BLYP run on delta3-molybdenum mononitride finished: unit cell volume (16 atoms) = 169.1 Å³
r²SCAN run on CuS3TiTl in Pnma finished: unit cell volume (24 atoms) = 510.7 Å³
GGA-PBEsol run on Ba2O6PbSn in I4/m finished: unit cell volume = 296.4 Å³, number of atoms in the cell = 20, volume per atom = 14.82 Å³
vdW-DF3-opt2 run on B8 aluminium phosphide finished: unit cell volume (4 atoms) = 65.02 Å³
WC run on Al8CoCuRu2 in P4/mmm finished: unit cell volume (Z = 1) = 193.6 Å³, volume per atom = 16.14 Å³
r²SCAN-L run on BaCaSi4 in P-3m1 finished: unit cell volume = 139.0 Å³, number of formula units Z = 1
SevenNet-0 (machine-learned potential) run on Y3Pd2Al in P4/mmm finished: unit cell volume = 134.8 Å³, number of formula units Z = 1
r²SCAN run on Ge2Si in P-1 finished: unit cell volume = 393.1 Å³, number of atoms in the cell = 18, volume per atom = 21.84 Å³
rVV10 run on C10H4N2S2 in P-1 finished: unit cell volume (18 atoms) = 221.3 Å³
MACE-MPA-0 (machine-learned potential) run on silicon dioxide in Cc finished: unit cell volume = 379.9 Å³, number of formula units Z = 8
r²SCAN run on Er3Li3S8Sn in R-3m finished: unit cell volume (hexagonal axes, 45 atoms) = 945.5 Å³
PBE+D3(BJ) run on NbReS2Se2 in R3m finished: unit cell volume (hexagonal axes) = 334.1 Å³, number of formula units Z = 3, volume per atom = 18.56 Å³